Task: estimate the r2SCAN+DMFT at 600 K, paramagnetic result for CuF6Pb in P-1, no. 2.
Answer: largest DMFT instantaneous on-site magnetic moment (z component) 0.99 μB and largest long-time local moment (z component, paramagnetic DMFT) 0.96 μB